Simulation summary

Calculations on C(0001) (P6₃/mmc) deposited on XeF₃(010) (P2₁/c), lattice match 2 with r2SCAN+rVV10 yield a shortest distance across of 2.75 Å and an interface dipole of -0.835 eV.
Calculations on ScAl₃(100) (Pm-3m) deposited on ZnSnSb₂(100) (I-42d) with r2SCAN+rVV10 yield a shortest distance across of 2.53 Å and an interface dipole of -0.812 eV.